Computed values

AlPr7Br12 in R-3, #148 was studied in r2SCAN+rVV10, where its energy above hull equals 36 meV/atom, its states at Fermi level equals 0.42 per eV per atom, its unenhanced Sommerfeld coefficient equals 19.6 mJ/(mol K²) and its density equals 4.86 g/cm³.
Ni2Pt2W in C2/m, #12 was studied in PBEsol+DMFT, where its electronic heat capacity coefficient γ equals 9.585 mJ/(mol K²).